Y₄Hf₃O₁₂ in P-1, triclinic by r2SCAN => bulk/shear modulus ratio 2.16, longitudinal sound velocity v_L 6.24 km s⁻¹, transverse speed of sound 3.34 km s⁻¹, average acoustic velocity 3.73 km s⁻¹, T_D 472 K, theoretical minimum κ_L 1.3 W/m·K
Hf₂IrAg in P4/mmm, tetragonal by PBEsol => formation energy per atom -0.4 eV atom⁻¹